Calculations on the potassium sodium silver oxide K4Na3AgO4 (space group I-42m) with MACE-MPA-0 (machine-learned potential) yield a bulk modulus of 36 GPa.
Calculations on Sc2TiGa9 (space group P4/mmm) with r²SCAN yield a bulk modulus of 89 GPa.
With r²SCAN, we obtain for the barium zinc rhodium oxide Ba2ZnRhO6 (space group Fm-3m) a bulk modulus of 137 GPa.
Calculations on intermetallic Y4Mg3In (space group R-3m) with r²SCAN yield a bulk modulus of 49 GPa.